Simulation summary

r²SCAN + SOC gives ZnNiF6 [R-3] a magnitude of the valence-band spin splitting of 0.00 meV, a valence-band linear Rashba/Dresselhaus spin-splitting coefficient of 0.00 eV Å, a CB spin splitting of 0.00 meV and a conduction-band spin-splitting coefficient α of 0.00 eV Å.
r²SCAN+rVV10 predicts that C15H6F3NO6S [P-1] has a convex hull distance ΔE_hull of 316 meV atom⁻¹, a cohesive energy per atom of 5.39 eV atom⁻¹ and a calculated density of 1.85 g/cm³.
r²SCAN+rVV10 predicts that a tetragonal MgF2(101)/orthorhombic AlTaO4(001) stack has an interfacial work of separation of 2.15 J m⁻², a shortest film–substrate distance of 1.89 Å and an interface dipole barrier of -0.81 eV.
r²SCAN+rVV10 with HSE06 band edges predicts that a Sr-for-Ag substitution in AgCuAl2Te4 [I-42m] has an E(+1/0) - E_VBM of 1.47 eV and an E_CBM - E(+1/0) of 0.02 eV.
r²SCAN gives Rb2BaOsO6 [R-3] a nearest-neighbour bond length d(Os–O) of 1.85 Å, a nearest-neighbour bond length d(Ba–O) of 2.61 Å and a nearest-neighbour bond length d(Rb–O) of 3.08 Å.
PBEsol predicts that ReMoPAs3 [Cm] has a unit-cell parameter a of 8.832 Å, a b-axis length of 3.265 Å, a unit-cell parameter c of 7.589 Å, a calculated density of 9.401 g/cm³, an average distance from each atom to its closest neighbor of 2.454 Å and a conventional unit cell angle β of 119.7 degrees.
HSE06 gives a Zr interstitial in MgZrN2 [I4_1/amd] (remark: further charges may be stable) an E(+1/0) - E_VBM of 1.60 eV and an E_CBM - E(+1/0) of 0.00 eV.
HSE06 gives Pd3Cu2Ge [Cmmm] (-1% [010] uniaxial strain) (remark: without LO-TO splitting) a highest Γ-point phonon frequency of 213 cm-1.
r²SCAN gives Ca4In3Si [Pmm2] a ratio of absorption cross-section to particle volume for a small sphere suspended in water at wavelengths of 400 to 700 nm of 23 μm²/μm³ and a ratio of absorption cross-section to particle volume for a small sphere suspended in water at wavelengths of 700 to 1350 nm of 6.3 μm²/μm³.
r²SCAN gives EuPa2O6 [P-3m1] a calculated band gap with SOC of 0.00 eV.
PBEsol predicts that YSc2GaN4 [Pmmm] has a bulk modulus B_0 of 198 GPa.
GW (G0W0 from r²SCAN) gives In2Se5 [C2/m] a calculated smallest direct band-gap energy E_g,dir of 1.94 eV, a renormalisation factor Z at the valence-band maximum of 0.74, a Z_CBM of 0.77, a calculated band gap with SOC of 1.64 eV and a calculated minimum direct band gap with spin-orbit coupling of 1.92 eV.